Computed values

[PET-OMat-S (machine-learned potential)] full-Heusler VRu₂Si (remark: not the ground state): unit-cell volume = 209.3 Å³, number of atoms in the cell = 16